monoclinic RbPdRu2O8 (C2/m) | DFT (r2SCAN) | net moment: 0.00 μB/formula unit
rhombohedral PdGeI6 (R3) | rev-vdW-DF2 | magnetic moment per formula unit: 0.00 μB
ilmenite AgSbO3 (R-3) | DFT (r2SCAN) | total spin moment: 0.00 μB per formula unit
VMn2Co3Ge3 (Ima2) | DFT (r2SCAN) | total magnetic moment: 11.60 μB/formula unit
monoclinic RbCe2Br6 (C2/c) | r2SCAN+U | total spin moment: 3.00 μB/formula unit
Ta3Ru8Al5 (P4/mmm) | DFT (r2SCAN) | magnetic moment: 0.00 μB/formula unit
hexagonal TaRu3 (P-6m2) | DFT (r2SCAN) | magnetic moment: 0.00 μB per formula unit
orthorhombic HoCrB4 (Pbam) | hybrid DFT (HSE06) (remark: 4f moments left out) | total moment μ_tot: 0.00 μB per formula unit
rock-salt ThGe | DFT (PBEsol) | total moment μ_tot: 0.00 μB per formula unit
K3NaU2S6 (C2/m) | r2SCAN+rVV10 | total magnetic moment: 4.00 μB per formula unit
TiTa2VS8 (P2/m) | DFT (LDA) (remark: another spin order may be lower) | total moment μ_tot: 1.09 μB per formula unit
Ti2W (I4/mmm) | DFT (r2SCAN) | magnetic moment: 1.06 μB per formula unit